Calculated properties

Calculations on Fe$_3$Ca$_2$O$_7$ (P$\bar{1}$) with r2SCAN meta-GGA yield a cell volume of 127.4 Å³ and a number of formula units Z of 1.

Calculations on Al$_5$Mn$_5$Co$_4$LiP$_5$N$_{20}$ (I$\bar{4}$) with r2SCAN meta-GGA yield a cell volume of 828.0 Å³, a number of formula units Z of 2 and a volume per atom of 10.35 Å³.

With DFT (PBEsol), we obtain for PtRuTiHfSb₂ (Cc) a cell volume (24 atoms) of 476.0 Å³.

Calculations on Ga$_5$InSe$_6$ (Cm) with DFT-LDA yield a cell volume of 583.3 Å³, a number of atoms in the cell of 24 and a volume per atom of 24.30 Å³.

Calculations on MoCu$_3$S$_4$ (P$\bar{4}$3m) with r2SCAN meta-GGA yield a cell volume of 162.0 Å³ and a number of formula units Z of 1.

Calculations on Al$_3$Nb$_2$ (P4/m) with r²SCAN-L yield a cell volume of 162.7 Å³ and a number of formula units Z of 2.

With r²SCAN+rVV10, we obtain for C$_{12}$H$_{14}$Cl$_2$Te (P$\bar{1}$) a cell volume (58 atoms) of 654.8 Å³.

Calculations on W2MoCrN4 (P3m1) with r2SCAN meta-GGA yield a cell volume of 153.7 Å³ and a number of formula units Z of 2.

Calculations on promethium trihydride (PmH$_3$) (Fm$\bar{3}$m) with r2SCAN meta-GGA yield a cell volume of 153.6 Å³ and a number of atoms in the cell of 16.

With r2SCAN meta-GGA, we obtain for GaHfTa2N2 (P63/mmc) a cell volume of 157.2 Å³ and a number of atoms in the cell of 12.

With r²SCANh, we obtain for SnAl$_2$MgN$_4$ (I$\bar{4}$) a cell volume (16 atoms) of 190.6 Å³.

Calculations on Zr2Ti2Ge3Si5 (C2) with r2SCAN meta-GGA yield a cell volume of 383.7 Å³ and a number of formula units Z of 2.

With r²SCAN+U, we obtain for Mo$_2$Fe$_5$Li$_3$O$_{10}$ (P$\bar{1}$) a cell volume of 196.4 Å³ and a number of atoms in the cell of 20.

Calculations on melilite-type ZnCa$_2$Ge$_2$O$_7$ with r2SCAN meta-GGA yield a cell volume of 326.4 Å³ and a number of formula units Z of 2.

With r2SCAN meta-GGA, we obtain for GeSe$_3$ (P4$_3$) a cell volume (16 atoms) of 445.8 Å³.

Calculations on Ga$_2$Hf$_4$S (C2/m) with r2SCAN meta-GGA (remark: doubtful) yield a cell volume (14 atoms) of 259.9 Å³.